| Formula | Symmetry | Theory | Remark | Result |
|---|---|---|---|---|
| Au5Mn4Ta6 | Pnnm | GGA-PBE | - | unit-cell volume 502.2 Å³; number of formula units Z 2; volume per atom 16.74 Å³ |
| AgLu2Zr2 | I4/mmm | BEEF-vdW | - | unit cell volume 242.1 Å³; number of formula units Z 2 |
| Pt2RuV | P4/mmm | r²SCAN | doubtful | unit cell volume (4 atoms) 56.91 Å³ |
| AuBBrN | P3m1 | rev-vdW-DF2 | - | cell volume (Z = 1) 65.28 Å³; volume per atom 16.32 Å³ |
| IrRu3 | P-6m2 | PET-OMat-S (machine-learned potential) | - | cell volume 55.78 Å³; number of formula units Z 1 |
| K2Cd(CN)4 | Fd-3m | r2SCAN0 | - | conventional cell volume (Z = 8) 2124 Å³; volume per atom 24.14 Å³ |
| CNNbTa | Imm2 | GGA-PBE | - | unit cell volume 179.9 Å³; number of formula units Z 4; volume per atom 11.24 Å³ |
| Nb3Ta4 | P6/mmm | HSE12 | - | unit cell volume (Z = 1) 128.7 Å³; volume per atom 18.38 Å³ |
| Br3IPd2S2 | Pm | r2SCAN+rVV10 | - | unit-cell volume 190.2 Å³; number of formula units Z 1 |
| Cr2Mn2Ni2O9 | P-3c1 | r2SCAN+U | - | cell volume (Z = 2) 285.6 Å³; volume per atom 9.520 Å³ |
| AlMg2Ni2 | Immm | BEEF-vdW | - | unit cell volume (10 atoms) 156.8 Å³ |
| Nb2O5 | Cm | r²SCAN | - | volume of the unit cell 538.8 Å³; number of atoms in the cell 42; volume per atom 12.83 Å³ |
| cubic CdF3K | - | GGA-PBEsol | - | cell volume V (5 atoms) 84.69 Å³ |
| LaScOSe2 | Pnma | r2SCAN+rVV10 | - | unit cell volume 417.8 Å³; number of formula units Z 4 |
| GaPd2Cu | Fm-3m | r²SCAN | - | cell volume V 219.2 Å³; number of formula units Z 4 |
| NbS2Se2Sn | P3m1 | PBE+D3(BJ) | - | unit cell volume 132.1 Å³; number of formula units Z 1 |